Simulation summary

BaTe2O6 (Cmcm) was studied in r2SCAN+U, where its total spin moment equals 0.00 μB/formula unit.
FeCo2Al4 (I4/mmm) was studied in r2SCAN meta-GGA (remark: doubtful), where its total spin moment equals 0.20 μB/formula unit.
Within GGA-PBEsol, CoZrN2Cl (F222) is found to have a total spin moment of 0.00 μB/formula unit.
Y3CS (C2) was studied in GGA-PBEsol, where its total spin moment equals 0.00 μB/formula unit.
O3-NaTiO2 (R-3m) was studied in r2SCAN meta-GGA (remark: the magnetic order is undecided), where its total spin moment equals 0.00 μB/formula unit.
Within r2SCAN meta-GGA, LiTiV2O6 (Cm) (remark: another spin order may be lower) is found to have a total spin moment of 3.0 μB/formula unit.
FeO2 (iron dioxide) (Pbcn) was studied in r2SCAN meta-GGA, where its total spin moment equals 0.00 μB/formula unit.
RbGeCl3 (rubidium germanium trichloride) (P2_1/m) was studied in r2SCAN+rVV10, where its total spin moment equals 0.00 μB/formula unit.
Within r2SCAN meta-GGA, Sc4CS3 (I4/mmm) is found to have a total spin moment of 0.00 μB/formula unit.
NaCuAlF6 (P4mm) was studied in r2SCAN meta-GGA, where its total spin moment equals 0.00 μB/formula unit.
Within r2SCAN+rVV10, Sn3Ge2Te5 (R3m) is found to have a total spin moment of 0.00 μB/formula unit.
Within r2SCAN meta-GGA, YFe4Ga8 (I4/mmm) (remark: the magnetic order is undecided) is found to have a total spin moment of 0.00 μB/formula unit.
Within r2SCAN meta-GGA, Ir2Au3 (Pmmn) is found to have a total spin moment of 0.00 μB/formula unit.
Within r2SCAN meta-GGA, Li2TlLaO4 (I-42m) is found to have a total spin moment of 0.00 μB/formula unit.
Zr4Co2In4Sn (Cmmm) was studied in r2SCAN meta-GGA, where its total spin moment equals 0.00 μB/formula unit.
C16H12NiO12 (P-1) was studied in r2SCAN+rVV10, where its total spin moment equals 2.00 μB/formula unit.
monoclinic NaSbS2 (C2/c) was studied in r2SCAN+rVV10, where its total spin moment equals 0.00 μB/formula unit.
Within DFT-LDA, VMn2GaO6 (R3) (remark: another spin order may be lower) is found to have a total spin moment of 9.99 μB/formula unit.
Fe2CoPt2Ir3 (Pmm2) was studied in GGA-PBE (remark: another spin order may be lower), where its total spin moment equals 7.59 μB/formula unit.
Within HSE06 hybrid DFT, CdInPS (P3m1) is found to have a total spin moment of 0.00 μB/formula unit.
Within r2SCAN meta-GGA, tetragonal BaO2 (I4/mmm) is found to have a total spin moment of 0.00 μB/formula unit.
MnV2F6 (P4_2/mnm) was studied in r2SCAN+U, where its total spin moment equals 1.00 μB/formula unit.
Ti2CrN3 (C2/m) was studied in TPSS (remark: other calculations of this phase find no net moment), where its total spin moment equals 1.88 μB/formula unit.
TcRh3 (P6_3/mmc) was studied in GGA-PBEsol, where its total spin moment equals 0.00 μB/formula unit.
Within r2SCAN+rVV10, CsCrICl2 (Pnma) is found to have a total spin moment of 0.00 μB/formula unit.
Within r2SCAN meta-GGA, K2V3O8 (P1) (remark: the magnetic order is undecided) is found to have a total spin moment of 1.00 μB/formula unit.
Within GGA-PBE, ScCo3 (Pm-3m) is found to have a total spin moment of 3.58 μB/formula unit.
LaMnTiPb2 (I-4m2) was studied in GGA-PBEsol (remark: not the ground state; doubtful), where its total spin moment equals 2.10 μB/formula unit.
TbV4Fe8 (I4/mmm) was studied in r2SCAN meta-GGA (remark: 4f moments left out), where its total spin moment equals 11.06 μB/formula unit.
Ag3ZrO4 (C2/m) was studied in r2SCAN meta-GGA, where its total spin moment equals 0.00 μB/formula unit.
Within r2SCAN+U, NaLiCa2Mn2V4(PO4)6 (C2/m) is found to have a total spin moment of 0.00 μB/formula unit.
Within HSE06 hybrid DFT, U2NiAgSn2 (P-6m2) (remark: another spin order may be lower) is found to have a total spin moment of 5.40 μB/formula unit.